{"compound": "niobium arsenide (NbAs₂)", "space_group": "C2/m", "method": "PBE", "unit cell volume [Å³]": 220.5, "number of atoms in the cell": 12, "volume per atom [Å³]": 18.37}
{"compound": "AuSnSb", "space_group": "Pmn21", "method": "LDA", "unit cell volume (6 atoms) [Å³]": 150.9}
{"compound": "Ti2TaNbO8", "space_group": "Pnc2", "method": "PBEsol", "unit cell volume [Å³]": 260.6, "number of atoms in the cell": 24, "volume per atom [Å³]": 10.86}
{"compound": "titanium niobium antimonide (TiNb₂Sb)", "space_group": "P4₂/mmc", "method": "MACE-MPA-0 (machine-learned potential)", "unit cell volume [Å³]": 147.7, "number of atoms in the cell": 8, "volume per atom [Å³]": 18.46}
{"compound": "CsH", "space_group": "Ibam", "method": "r²SCAN", "unit cell volume [Å³]": 1311, "number of atoms in the cell": 32}
{"compound": "titanium copper aluminum nitride (Ti₄CuAlN₂)", "space_group": "P6̄m2", "method": "r²SCAN", "unit cell volume (Z = 1) [Å³]": 101.7, "volume per atom [Å³]": 12.72}
{"compound": "Al5P4As", "space_group": "I-4", "method": "PET-OMat-S (machine-learned potential)", "unit cell volume [Å³]": 427.5, "number of formula units Z": 2, "volume per atom [Å³]": 21.37}
{"compound": "alpha-quartz SiO₂", "space_group": "P3₂21", "method": "revPBE", "unit cell volume (Z = 3) [Å³]": 124.1}
{"compound": "Rb2SnBr2I4", "space_group": "Imm2", "method": "SevenNet-0+D3(BJ) (machine-learned potential)", "unit cell volume (Z = 2) [Å³]": 701.2}
{"compound": "Ag₄Au₅Cu intermetallic", "space_group": "P2/m", "method": "HSEsol", "unit cell volume (10 atoms) [Å³]": 163.6}
{"compound": "Ga₂Cu intermetallic", "space_group": "P3̄m1", "method": "r²SCAN", "unit cell volume (3 atoms) [Å³]": 44.71, "volume per atom [Å³]": 14.90}
{"compound": "C15 Co₂Sc", "method": "RPBE", "unit cell volume (Z = 8) [Å³]": 338.6, "volume per atom [Å³]": 14.11}
{"compound": "Pt₄Te₃Se₅", "space_group": "Pm", "method": "SevenNet-l3i5 (machine-learned potential)", "unit cell volume [Å³]": 280.6, "number of formula units Z": 1}
{"compound": "NiFe₃Sb₃As₅", "space_group": "Pm", "method": "PET-OMat-S (machine-learned potential)", "unit cell volume (Z = 1) [Å³]": 210.7, "volume per atom [Å³]": 17.56}
{"compound": "ZnCu intermetallic", "space_group": "R3̄m", "method": "LDA", "unit cell volume (hexagonal axes) [Å³]": 70.78, "number of atoms in the cell": 6}
{"compound": "chromium tin sulfide (CrSnS₂)", "space_group": "R3̄m", "method": "r²SCAN", "remark": "not the ground state", "unit cell volume (hexagonal axes) [Å³]": 252.9, "number of atoms in the cell": 12}
{"compound": "yttrium indium boride (Y₃InB)", "space_group": "Pm3̄m", "method": "r²SCAN", "unit cell volume [Å³]": 128.7, "number of atoms in the cell": 5, "volume per atom [Å³]": 25.74}
{"compound": "silver lead phosphide (AgPbP)", "space_group": "R3m", "method": "LDA", "unit cell volume (hexagonal axes) [Å³]": 249.4, "number of atoms in the cell": 9}
{"compound": "Os", "space_group": "P63/mmc", "method": "PBEsol", "unit cell volume (2 atoms) [Å³]": 27.81}
{"compound": "zirconium titanium nitride (Zr₅TiN₆)", "space_group": "P3̄m1", "method": "r²SCAN", "unit cell volume (Z = 1) [Å³]": 139.7}
{"compound": "Pt₃SiGe₄", "space_group": "R3m", "method": "r2SCAN+SOC", "unit cell volume (hexagonal axes, Z = 3) [Å³]": 466.6}
{"compound": "Ga₃SbSe₂Br₂", "space_group": "Imm2", "method": "r²SCAN", "unit cell volume (16 atoms) [Å³]": 480.8}
{"compound": "yttrium vanadium oxide (YVO₃)", "space_group": "Pnma", "method": "r²SCAN", "unit cell volume [Å³]": 224.4, "number of formula units Z": 4}
{"compound": "YCd₄O₁₀B₃", "space_group": "Cm", "method": "HSEsol", "unit cell volume [Å³]": 416.9, "number of atoms in the cell": 36}
{"compound": "La₂Cu₄Zn₃Hg intermetallic", "space_group": "C222", "method": "PET-OMat-S (machine-learned potential)", "unit cell volume [Å³]": 385.5, "number of atoms in the cell": 20, "volume per atom [Å³]": 19.27}
{"compound": "Ni₂CuAl intermetallic", "space_group": "Pmmm", "method": "r²SCAN", "unit cell volume [Å³]": 45.08, "number of atoms in the cell": 4}
{"compound": "ordered CdS₀.₄Se₀.₆", "space_group": "R3̄m", "method": "SevenNet-0 (machine-learned potential)", "unit cell volume (hexagonal axes, 30 atoms) [Å³]": 678.1, "volume per atom [Å³]": 22.60}
{"compound": "MgF2", "space_group": "P3121", "method": "PBEsol", "unit cell volume [Å³]": 196.7, "number of formula units Z": 3, "volume per atom [Å³]": 21.85}
{"compound": "CePt₂Al₂ intermetallic", "space_group": "P4/nmm", "method": "r²SCAN", "remark": "doubtful", "unit cell volume (Z = 2) [Å³]": 188.7}
{"compound": "NiAs₂O₆", "space_group": "P3̄1m", "method": "r²SCAN", "unit cell volume (Z = 1) [Å³]": 87.39, "volume per atom [Å³]": 9.710}
{"compound": "nickel niobium oxide (NiNb₂O₆)", "space_group": "P4₂/mnm", "method": "r2SCAN+U+rVV10", "unit cell volume (18 atoms) [Å³]": 202.1}
{"compound": "tantalum arsenide (Ta₅As₆)", "space_group": "P6₃/mcm", "method": "SevenNet-0 (machine-learned potential)", "unit cell volume (22 atoms) [Å³]": 398.3, "volume per atom [Å³]": 18.10}